RhPSe (P2_13)
functional: r2SCAN shifted to the HSE06 gap
n∞: 3.97
ε∞: 15.7
index of refraction at 589 nm: 5.18
direct optical absorption onset E_onset at 1 μm⁻¹: 2.11 eV
calculated optical absorption onset relative to Eg: 0.26 eV
direct optical absorption onset E_onset at 10 μm⁻¹: 2.34 eV

TiMn2S6 (C2/m)
functional: r2SCAN+rVV10 shifted to the HSE06 gap
n∞: 3.68
ε∞: 13.5
index of refraction at 589 nm: 3.98
Δn (long-wavelength limit): 1.110
double refraction for 589 nm light: 0.952
direct optical absorption onset E_onset at 1 μm⁻¹: 0.95 eV

LiFrSe (P4/nmm)
functional: r2SCAN+rVV10 shifted to the HSE06 gap
n∞: 2.14
ε∞: 4.57
index of refraction at 589 nm: 2.25
Δn (long-wavelength limit): 0.014
double refraction for 589 nm light: 0.023
νd: 12

Np3HgK2O12 (C2/m)
functional: r2SCAN shifted to the HSE06 gap
n∞: 2.04
ε∞: 4.16
index of refraction at 589 nm: 2.13
Δn (long-wavelength limit): 0.105
double refraction for 589 nm light: 0.158
direct optical absorption onset E_onset at 1 μm⁻¹: 3.46 eV

galenobismutite (Bi2PbS4)
functional: r2SCAN shifted to the HSE06 gap + SOC
n∞: 3.86
ε∞: 14.9
index of refraction at 589 nm: 4.70
Δn (long-wavelength limit): 0.212
double refraction for 589 nm light: 0.387
direct optical absorption onset E_onset at 1 μm⁻¹: 1.31 eV

Sc(BF4)3 (P63/m)
functional: r2SCAN shifted to the HSE06 gap
n∞: 1.41
ε∞: 1.98
index of refraction at 589 nm: 1.41
Δn (long-wavelength limit): 0.009
double refraction for 589 nm light: 0.010
νd: 98

terbium formate (Tb(HCO2)3) (R3m)
functional: r2SCAN shifted to the HSE06 gap
n∞: 1.71
ε∞: 2.92
index of refraction at 589 nm: 1.73
Δn (long-wavelength limit): 0.021
double refraction for 589 nm light: 0.025
νd: 54

Ag2NiVS4 (P-42m)
functional: r2SCAN shifted to the HSE06 gap
n∞: 2.64
ε∞: 6.97
index of refraction at 589 nm: 3.22
Δn (long-wavelength limit): 0.509
double refraction for 589 nm light: 1.022
direct optical absorption onset E_onset at 1 μm⁻¹: 1.66 eV

Al4Mg2Si5O18 (Cccm)
functional: r2SCAN shifted to the HSE06 gap
n∞: 1.50
ε∞: 2.26
index of refraction at 589 nm: 1.51
Δn (long-wavelength limit): 0.011
double refraction for 589 nm light: 0.011
νd: 81
measured: refractive index 1.549 (cordierite, orthorhombic, at 589 nm), size of the birefringence 0.011 (cordierite, single crystal, at 589 nm)

C5H12ClN (P2_1/c)
functional: r2SCAN+rVV10 shifted to the HSE06 gap
n∞: 1.63
ε∞: 2.67
index of refraction at 589 nm: 1.65
Δn (long-wavelength limit): 0.106
double refraction for 589 nm light: 0.117
νd: 43

CdSbS2Br (C2/m)
functional: r2SCAN shifted to the HSE06 gap
n∞: 2.72
ε∞: 7.39
index of refraction at 589 nm: 3.00
Δn (long-wavelength limit): 0.376
double refraction for 589 nm light: 0.541
direct optical absorption onset E_onset at 1 μm⁻¹: 2.72 eV

BiRbO2 (C2/c)
functional: r2SCAN shifted to the HSE06 gap
n∞: 1.97
ε∞: 3.89
index of refraction at 589 nm: 2.04
Δn (long-wavelength limit): 0.168
double refraction for 589 nm light: 0.197
νd: 18

nickel indium sulfide (NiIn2S4) (Imma)
functional: r2SCAN shifted to the HSE06 gap
n∞: 2.71
ε∞: 7.35
index of refraction at 589 nm: 3.14
Δn (long-wavelength limit): 0.075
double refraction for 589 nm light: 0.218
direct optical absorption onset E_onset at 1 μm⁻¹: 2.16 eV

silver hexafluorotantalate (AgTaF6) (P-31c)
functional: r2SCAN shifted to the HSE06 gap
n∞: 1.53
ε∞: 2.34
index of refraction at 589 nm: 1.55
Δn (long-wavelength limit): 0.020
double refraction for 589 nm light: 0.022
νd: 50

Ir2BaF12 (P-1)
functional: r2SCAN+rVV10 shifted to the HSE06 gap
n∞: 1.79
ε∞: 3.19
index of refraction at 589 nm: 2.41
Δn (long-wavelength limit): 0.076
double refraction for 589 nm light: 1.093
direct optical absorption onset E_onset at 1 μm⁻¹: 2.06 eV

V3SnS6 (P6_3/mcm)
functional: r2SCAN shifted to the HSE06 gap
n∞: 4.21
ε∞: 17.7
index of refraction at 589 nm: 3.32
Δn (long-wavelength limit): 0.427
double refraction for 589 nm light: 0.410
direct optical absorption onset E_onset at 1 μm⁻¹: 0.58 eV

GaMnNa2F8 (Cmmm)
functional: r2SCAN+U shifted to the HSE06 gap
n∞: 1.44
ε∞: 2.07
index of refraction at 589 nm: 1.45
Δn (long-wavelength limit): 0.086
double refraction for 589 nm light: 0.091
νd: 63

C6H4CuN2O10 (C2/c)
functional: r2SCAN+rVV10 shifted to the HSE06 gap
n∞: 1.87
ε∞: 3.49
index of refraction at 589 nm: 1.94
Δn (long-wavelength limit): 0.501
double refraction for 589 nm light: 0.573
νd: 14

Np3Se5 (Pnma)
functional: r2SCAN shifted to the HSE06 gap
n∞: 3.18
ε∞: 10.1
index of refraction at 589 nm: 3.17
Δn (long-wavelength limit): 0.125
double refraction for 589 nm light: 0.194
direct optical absorption onset E_onset at 1 μm⁻¹: 1.16 eV

Cs2Bi2NpS6 (C2/m)
functional: r2SCAN+rVV10 shifted to the HSE06 gap
n∞: 2.42
ε∞: 5.88
index of refraction at 589 nm: 2.59
Δn (long-wavelength limit): 0.231
double refraction for 589 nm light: 0.309
direct optical absorption onset E_onset at 1 μm⁻¹: 2.57 eV

CH3LaO7S (P43)
functional: r2SCAN+rVV10 shifted to the HSE06 gap
n∞: 1.66
ε∞: 2.74
index of refraction at 589 nm: 1.67
Δn (long-wavelength limit): 0.023
double refraction for 589 nm light: 0.025
νd: 66

Na3PaGe2Te6 (C2/m)
functional: r2SCAN+rVV10 shifted to the HSE06 gap
n∞: 3.18
ε∞: 10.1
index of refraction at 589 nm: 4.33
Δn (long-wavelength limit): 0.547
double refraction for 589 nm light: 1.562
direct optical absorption onset E_onset at 1 μm⁻¹: 1.89 eV

AlLaS3 (Pna2_1)
functional: r2SCAN shifted to the HSE06 gap
n∞: 2.35
ε∞: 5.52
index of refraction at 589 nm: 2.46
Δn (long-wavelength limit): 0.044
double refraction for 589 nm light: 0.051
νd: 17

alpha-samarium molybdate
functional: r2SCAN shifted to the HSE06 gap
n∞: 2.09
ε∞: 4.37
index of refraction at 589 nm: 2.15
Δn (long-wavelength limit): 0.085
double refraction for 589 nm light: 0.095
νd: 27